Computed values

We ran PET-MAD-S 1.6 (machine-learned potential) on CdZn₃Se₂Te₂ in P3m1, no. 156 and found that its conventional cell volume is 216.9 Å³ and its number of formula units Z is 1. We ran r2SCAN+rVV10 on CaScSe2 in P4/nmm and found that its unit cell volume (8 atoms) is 181.4 Å³. We ran r2SCAN+D3(BJ) on Ta₃ReS₈ in P6̄m2, no. 187 and found that its unit cell volume is 229.1 Å³ and its number of atoms in the cell is 12. We ran DFT-PBE on low quartz (SiO₂) and found that its unit cell volume is 120.3 Å³ and its number of atoms in the cell is 9. When Li₅SbSe in P6₃/mmc, no. 194 is calculated with DFT-r2SCAN, the unit cell volume is 269.9 Å³ and the number of atoms in the cell is 14. We ran DFT-r2SCAN on zinc-blende SiC and found that its unit cell volume (8 atoms) is 82.67 Å³. When Pt₃Ag₅ in R3̄m, no. 166 is calculated with HISS, the unit cell volume (hexagonal axes, Z = 3) is 392.6 Å³. When ZrNbW in Imma, no. 74 is calculated with DFT-HSE06, the cell volume is 229.4 Å³ and the number of formula units Z is 4. We ran r2SCAN+rVV10 on Be(OH)₂ in Cmc2₁, no. 36 and found that its cell volume V is 137.2 Å³ and its number of atoms in the cell is 20. We ran SevenNet-l3i5 (machine-learned potential) on NiIn2 in I4/mcm and found that its conventional cell volume is 224.2 Å³ and its number of atoms in the cell is 12. We ran r2SCAN0 on RbTlPdF₃Br in Pm, no. 6 and found that its unit cell volume is 157.0 Å³ and its number of atoms in the cell is 7. When B₆N₅P in R32, no. 155 is calculated with rev-vdW-DF2, the unit cell volume (hexagonal axes, Z = 3) is 367.9 Å³. When ordered Cu₃Sn₀.₅Ge₀.₅ in Pmm2, no. 25 is calculated with AM05, the unit-cell volume is 104.1 Å³, the number of atoms in the cell is 8 and the volume per atom is 13.01 Å³. When ScSb₃O₆ in P2₁, no. 4 is calculated with r2SCAN+rVV10, the unit cell volume is 331.2 Å³ and the number of formula units Z is 2. We ran DFT-HSE06 on TiCoSb in P4/nmm and found that its unit cell volume (Z = 2) is 94.88 Å³. When K₂CuP in P3₁21, no. 152 is calculated with DFT-HSE06, the unit cell volume is 340.2 Å³, the number of formula units Z is 3 and the volume per atom is 28.35 Å³. We ran MS2 on Ni3P in Pm-3m and found that its volume of the unit cell is 40.74 Å³ and its number of formula units Z is 1. When Na3As in P63/mmc is calculated with PET-OMAD-S (machine-learned potential), the cell volume V (8 atoms) is 199.0 Å³. When Na₃GdO₃ in Pm3̄m, no. 221 is calculated with DFT-HSE06, the cell volume (7 atoms) is 103.8 Å³. We ran PBEsol+U on Zn2SSe in P3m1 and found that its volume of the unit cell is 79.78 Å³ and its number of formula units Z is 1. When ordered Hf₀.₅Zr₀.₅Pb₂ in P1̄, no. 2 is calculated with DFT-PBEsol, the volume of the unit cell is 294.5 Å³ and the number of atoms in the cell is 12. When Y₂CoZn₁₆ in R3m, no. 160 is calculated with DFT-r2SCAN, the volume of the unit cell (hexagonal axes, Z = 3) is 873.2 Å³. When Sc4Ni3Si in Pmm2 is calculated with DFT-r2SCAN, the unit cell volume (8 atoms) is 135.1 Å³. We ran DFT-r2SCAN on Hf2Ga3 in Cmcm and found that its unit cell volume (Z = 4) is 353.3 Å³.